First-principles data

Crystal & Space group & Case & Functional & Remark & Result \\
\hline
triclinic Nb2VMo8 & P1, triclinic & - & r2SCAN & - & volume 15.8 Å³ per atom \\
tetragonal MgSn2ZnSe4 & P-42m, tetragonal & - & HSE06 & - & volume 30.9 Å³ per atom \\
famatinite Cu3SbS4 & I-42m, tetragonal & uniaxial strain ε = +1% along [100] & PBEsol & - & lowest optical phonon at the zone centre (negative if imaginary) 74.26 cm⁻¹ \\
orthorhombic MnCo2Cu4Pt & Fmm2, orthorhombic & at the lattice parameters of MnCo2Ni4Pt & PBEsol+DMFT & - & calculated band gap 0.00 eV \\
monoclinic LiSr2PuO6 & P21/c, monoclinic & - & r²SCAN+U & - & quadrupole coupling size (Sr) 30.0 MHz; highest NQR line (Sr) 4.85 MHz \\
tetragonal Sc2HfAs3 & I4/mmm, tetragonal & - & r2SCAN & - & interband ε2 (0.5 eV) 6.8; interband ε2 (0.75 eV) 6.8; interband ε2 (1 eV) 6.9; interband ε2 (1.25 eV) 8.1; interband ε2 (1.5 eV) 7.7; interband ε2 (2 eV) 10 \\
a-SiO2–BaO (91 mol% SiO2, 9 mol% BaO) & - & - & r²SCAN with HSE06's shift & a learned potential made the glass & calculated Tauc gap 6.701 eV; refractive index at 633 nm 1.505 \\
rhombohedral Ge8Te7Se & R3m, rhombohedral & - & HSE06 + SOC & - & undoped Seebeck coefficient (a, 300 K) 529 μV/K; undoped Seebeck coefficient (a, 600 K) 337 μV/K; undoped Seebeck coefficient (a, 900 K) 229 μV/K; undoped Seebeck coefficient (c, 300 K) -379 μV/K; undoped Seebeck coefficient (c, 600 K) -170 μV/K; undoped Seebeck coefficient (c, 900 K) -103 μV/K \\
CaSr2Sb2 & P-3m1 & - & PBEsol & - & lowest optical phonon at the zone centre (negative if imaginary) 69.58 cm⁻¹ \\
trigonal RbNaPtF6 & P312, trigonal & neutral F self-interstitial (F_i), 27-atom supercell, referenced to the pure elements & MS-B86bl & doubtful: it includes the strain energy of another functional's geometry & formation energy 0.62 eV \\
tetragonal YIrC & P42/mmc, tetragonal & - & r2SCAN & - & permittivity at 633 nm (ε1) -1.3; permittivity at 633 nm (ε2) 16 \\
orthorhombic Y2Fe3Rh2B4 & Fmmm, orthorhombic & - & r2SCAN & - & electrons per atom (filled shells, B 2p) 2.6; band centre from the Fermi level (filled shells, B 2p) -3.52 eV \\
trigonal CsLuZnF6 & P312, trigonal & - & PET-MAD-S 1.6+D3(BJ) (machine-learned potential) & - & bulk modulus 33 GPa \\
monoclinic Sc5AsSe5 & C2/m, monoclinic & - & r2SCAN & - & states at the Fermi level per eV per atom of its element (Sc 3d) 0.65; states at the Fermi level per eV per atom of its element (As 4s) 0.002; states at the Fermi level per eV per atom of its element (As 4p) 0.056; states at the Fermi level per eV per atom of its element (Se 4p) 0.050 \\
InF & P4/nmm & - & r²SCAN + SOC & The undoped crystal's own electrons and holes change the coefficient by 10 μV/K or more up to 10²¹ per cm³ at 300 K, up to 10²¹ at 600 K and up to 10²¹ at 900 K, and the second set's often at heavier doping and lower temperature too. Those values, of which some even have their sign reversed, hang on the overlap, and on giving electrons and holes the same relaxation time. r2SCAN can close a real gap. HSE06 gives these bands no gap & undoped conductivity over relaxation time (a, 300 K) 120 ×10¹⁸ per Ω m s; undoped conductivity over relaxation time (a, 600 K) 120 ×10¹⁸ per Ω m s; undoped conductivity over relaxation time (a, 900 K) 130 ×10¹⁸ per Ω m s; undoped conductivity over relaxation time (c, 300 K) 71 ×10¹⁸ per Ω m s; undoped conductivity over relaxation time (c, 600 K) 72 ×10¹⁸ per Ω m s; undoped conductivity over relaxation time (c, 900 K) 72 ×10¹⁸ per Ω m s \\
marcasite-type RuAs2 & Pnnm & - & r2SCAN & - & strongest Raman line 150 cm-1; strongest Raman line percent of area 35; strongest Raman line efficiency 2400 ×10⁻⁹ per cm per sr; total Raman efficiency 6900 ×10⁻⁹ per cm per sr; mean electronic permittivity 19.77 \\
RbMgCl3 & P63/mmc & - & HSE06 & - & electronic permittivity 2.65; refractive index 1.63; birefringence 0.006; reflectance below the gap 0.057; electronic polarisability 10.7 Å³ per formula unit \\
CoIr2O4 & Fd-3m & - & r²SCAN+U & - & density 10.43 g/cm³; energy above competing phases 228 meV/atom \\
tetragonal molybdenum disilicide & - & holes in the valence band & HSE06 + SOC & - & highest power factor over relaxation time (300 K) 0.11 ×10¹⁰ W/(m K² s); highest power factor over relaxation time (600 K) 0.48 ×10¹⁰ W/(m K² s); highest power factor over relaxation time (900 K) 1.5 ×10¹⁰ W/(m K² s) \\
orthorhombic AgNbS3 & Cmcm, orthorhombic & - & r2SCAN & - & interband ε2 (3 eV) 13; interband ε2 (5 eV) 11 \\
rhombohedral Sr3Os2O9 & R-3m, rhombohedral & Mössbauer hyperfine parameters of 189Os & r2SCAN & - & isomer shift against a source of ¹⁸⁹Ir (Os) -0.99 mm/s \\
zircon-type ZrSiO4 & - & Y at the Zr position next to an O vacancy (YZr–VO) & HSE06 & - & binding energy (positive if they attract) (Y_Zr(-1) + v_O(+2) → Y_Zr–v_O(+1)) 0.86 eV; binding energy (positive if they attract) (Y_Zr(-1) + v_O(0) → Y_Zr–v_O(-1)) 0.26 eV \\
monoclinic Na3Fe2O6 & C2, monoclinic & - & HSE06 & - & sizes of the largest moments within atomic spheres (Fe) 3.33 μB \\
hexagonal CaRh3Si2 & P6/mmm, hexagonal & - & r2SCAN & - & field gradient Vzz (Si) -3.32 ×10²¹ V/m²; field gradient's asymmetry (Si) 0.00 \\
monoclinic Rb2Au2Pb & C2/c, monoclinic & - & HSE06 & - & calculated band gap 0.00 eV \\
CuZn (110)/WSSe monolayer (S side down) & - & - & r²SCAN+rVV10 & - & unrelaxed work of separation 0.560 J/m² \\
hexagonal Ti2GaN (0001) grown on hexagonal Mg (0001) & - & - & r²SCAN+rVV10 & - & work of separation 2.64 J/m²; shortest distance across 2.78 Å; contact potential 1.01 eV \\
GeIrTe & P21/c & electrons & r²SCAN + SOC & The undoped crystal's own electrons and holes change the coefficient by 10 μV/K or more up to 10¹⁸ per cm³ at 900 K, and the second set's often at heavier doping and lower temperature too. Those values hang on the gap, and on giving electrons and holes the same relaxation time. r2SCAN usually makes a gap too narrow. HSE06 gives these bands a gap of 1.32 eV & Seebeck coefficient at 600 K (doping 1e+18 per cm³) -651 μV/K; Seebeck coefficient at 600 K (doping 1e+19 per cm³) -456 μV/K; Seebeck coefficient at 600 K (doping 1e+20 per cm³) -285 μV/K; Seebeck coefficient at 600 K (doping 1e+21 per cm³) -145 μV/K \\
tetragonal ScRu2Ga2 & P4/mbm, tetragonal & Mössbauer hyperfine parameters of 99Ru & r2SCAN & - & isomer shift against Ru metal (Ru) -0.47 mm/s; quadrupole coupling (Ru) -0.45 mm/s; field gradient Vzz (Ru) -5.86 ×10²¹ V/m²; field gradient's asymmetry (Ru) 0.10 \\
cubic Au (111) grown on cubic SrTe (100) & - & - & r²SCAN+rVV10 & - & shortest distance across 2.86 Å; interface dipole 1.86 eV \\
orthorhombic Ca3Mg4Si4 & Immm, orthorhombic & - & r2SCAN & - & formation energy -0.43 eV per atom \\
triclinic PbCuAsO4 & P-1, triclinic & - & r2SCAN & - & electronic permittivity 4.29; ionic permittivity 8.61; refractive index 2.07; birefringence 0.101; reflectance below the gap 0.122; electronic polarisability 13.4 Å³ per formula unit \\